Calculated properties

formula, symmetry, system, functional, result
BaPtGe₂Si, I4mm, -, r2SCAN, energy above hull 54 meV/atom; cohesive energy 4.68 eV/atom; states at Fermi level 0.33 per eV per atom; unenhanced Sommerfeld coefficient 3.85 mJ/(mol K²); density 8.02 g/cm³; formation energy with spin-orbit coupling -0.646 eV/atom
BaLa₂ZnS₅, I4/mcm, -, r2SCAN, vibrational entropy (50 K) 38.7 J/(mol K); vibrational entropy (100 K) 116.1 J/(mol K); vibrational entropy (200 K) 236.7 J/(mol K); vibrational entropy (298 K) 317.7 J/(mol K); vibrational entropy (600 K) 469.8 J/(mol K); vibrational entropy (1000 K) 583.2 J/(mol K)
MnNiS₂, P-4m2, -, PBEsol+DMFT, electronic heat capacity coefficient γ 10.716 mJ/(mol K²)
Ti₅Si, Cmmm, -, PBEsol+DMFT, electronic heat capacity coefficient γ 17.316 mJ/(mol K²)
HfZr, C2/m, -, r2SCAN, energy above hull 35 meV/atom; cohesive energy 6.01 eV/atom; states at Fermi level 0.70 per eV per atom; unenhanced Sommerfeld coefficient 3.30 mJ/(mol K²); density 9.77 g/cm³; formation energy with spin-orbit coupling 0.011 eV/atom
ScZr₂Al, I-4m2, -, r2SCAN, energy above hull 51 meV/atom; cohesive energy 5.00 eV/atom; states at Fermi level 0.57 per eV per atom; unenhanced Sommerfeld coefficient 5.36 mJ/(mol K²); density 5.00 g/cm³
Hf3Ti2Bi4, C2/m, -, r2SCAN, energy above hull 86 meV/atom; cohesive energy 4.34 eV/atom; states at Fermi level 0.61 per eV per atom; unenhanced Sommerfeld coefficient 12.87 mJ/(mol K²); density 11.65 g/cm³; formation energy with spin-orbit coupling -0.131 eV/atom
Ni3(O2)4, R-3, -, r2SCAN, energy above hull 182 meV/atom; cohesive energy 3.89 eV/atom; states at Fermi level 0.30 per eV per atom; unenhanced Sommerfeld coefficient 7.8 mJ/(mol K²); density 5.02 g/cm³
VSn2, I4/mcm, -, r2SCAN, energy above hull 4 meV/atom; cohesive energy 3.81 eV/atom; states at Fermi level 0.32 per eV per atom; unenhanced Sommerfeld coefficient 2.25 mJ/(mol K²); density 7.63 g/cm³; formation energy with spin-orbit coupling -0.078 eV/atom
Mo3RuCN, C2, -, PBEsol+DMFT, electronic heat capacity coefficient γ 10.638 mJ/(mol K²)
CuAu-I ordered In₀.₅Ga₀.₅As, -, -, "r²SCAN+rVV10, harmonic", ratio of the lowest phonon gap's upper edge to its lower (1 if there is no gap) by r2SCAN 1; zero-point energy by r2SCAN 30.3 meV per atom; vibrational entropy at 298 K by r2SCAN 70.8 J/(mol K)
SrGaIrO₅, C2/c, -, r2SCAN, vibrational entropy (50 K) 12.8 J/(mol K); vibrational entropy (100 K) 43.2 J/(mol K); vibrational entropy (200 K) 107.2 J/(mol K); vibrational entropy (298 K) 162.4 J/(mol K); vibrational entropy (600 K) 281.6 J/(mol K); vibrational entropy (1000 K) 378.4 J/(mol K)
C₆H₄Br₂, P2₁/c, -, r²SCAN+rVV10, isochoric heat capacity (50 K) 44 J/(mol K); isochoric heat capacity (100 K) 68 J/(mol K); isochoric heat capacity (200 K) 102 J/(mol K); isochoric heat capacity (298 K) 132 J/(mol K); isochoric heat capacity (600 K) 200 J/(mol K); isochoric heat capacity (1000 K) 244 J/(mol K)
ZnGaVO4, C2/m, -, r²SCAN+U, isochoric heat capacity (50 K) 13.3 J/(mol K); isochoric heat capacity (100 K) 46.2 J/(mol K); isochoric heat capacity (200 K) 102.2 J/(mol K); isochoric heat capacity (298 K) 132.3 J/(mol K); isochoric heat capacity (600 K) 161.7 J/(mol K); isochoric heat capacity (1000 K) 170.1 J/(mol K)
TiW₂NbO₈, Imm2, "(0 1 0)-oriented surface, 6.9 Å thick film", PBEsol+DMFT, electronic heat capacity coefficient γ 17.65 mJ/(mol K²)
Rb₂RhF₆, P-3m1, "(11-20)-oriented surface, 8.8 Å thick film", PBEsol+DMFT, electronic heat capacity coefficient γ 36.774 mJ/(mol K²)